{"formula": "Sc2InGaN4", "sg": "P2/m", "xc": "r²SCAN", "softest optical mode frequency at q = 0 (negative if unstable) [cm^-1]": 78.94, "orientation-averaged linear thermal expansion coefficient αL(300 K) [×10⁻⁶ K⁻¹]": 10.61, "heat-capacity-weighted average of the mode Grüneisen parameters at room temperature": 2.294, "heat capacity at constant pressure (300 K) [J/(mol K)]": 161.12, "entropy at 298.15 K [J/(mol K)]": 155.52}
{"formula": "InBF4", "sg": "Pnma", "xc": "r2SCAN+rVV10, harmonic, at constant volume", "harmonic heat capacity at 298 K by r2SCAN [J/(mol K)]": 109.8}